With r²SCAN, we obtain for LaCo2Ga (space group Pmma) a mean Bader charge (La) of 1.33 e, a mean Bader charge (Co) of -0.32 e and a mean Bader charge (Ga) of -0.68 e.